Computed values

According to PET-OMat-S (machine-learned potential), Ag2CuSnTe4 (space group Fmm2) has a unit cell volume of 1012 Å³ and a number of formula units Z of 4.

At the RPBE level, LiY6Ag (space group P-6m2) shows a unit-cell volume (Z = 1) of 238.3 Å³ and a volume per atom of 29.79 Å³.

According to DFT (r2SCAN), Ga4Sn (space group C2/m) has a cell volume V of 212.6 Å³, a number of atoms in the cell of 10 and a volume per atom of 21.26 Å³.

According to revTPSS, rock-salt CaO (space group Fm-3m) has a volume of the unit cell (Z = 4) of 111.0 Å³ and a volume per atom of 13.87 Å³.

According to r2SCAN+SOC, Mg2Lu2Zr (space group I4/mmm) has a unit cell volume (10 atoms) of 251.4 Å³.

According to DFT-PBEsol, SbNbO4 (space group I41/a) has a cell volume of 300.0 Å³ and a number of formula units Z of 4.

According to rev-vdW-DF2, Ge5Te2 (space group P-4m2) has a volume of the unit cell of 193.1 Å³ and a number of atoms in the cell of 7.

At the DFT-PBE level, YAl3N4 (space group Pm) shows a volume of the unit cell (Z = 1) of 99.14 Å³.